Calculated properties

InMo2Se4 [R-3m], spin-orbit: if heavy by r2SCAN → ω$_{log}$ (r2SCAN, with any SOC correction) 10.5 meV, r2SCAN London penetration depth λ$_L$ in the clean limit, including any SOC correction 70 nm, clean-limit coherence length (r2SCAN, with any SOC correction) 76 nm, relative width of the superconducting gap distribution on the Fermi surface in r2SCAN, with any spin-orbit coupling correction 52 %, λ$_{ep}$⟨(ħω)²⟩ in r²SCAN, including any correction for spin–orbit coupling 180 meV², thermodynamic critical magnetic field at 0 K 47 mT